First-principles data

compound & space group & theory & remark & result \\
\hline
CrTiN$_{2}$ & P4/mmm & PBEsol & other calculations of this phase find no net moment & magnetic moment 2.37 μB per formula unit \\
Hf$_{3}$TaN$_{2}$ & P$\bar{3}$m1 & r2SCAN & - & net moment per formula unit 0.00 μB \\
Ca2PN3 & Cmce & r2SCAN & - & net magnetic moment 0.00 μB per formula unit \\
MgBeAlSi$_{2}$P$_{5}$ & P1 & HSE06 & - & total magnetic moment 0.00 μB per formula unit \\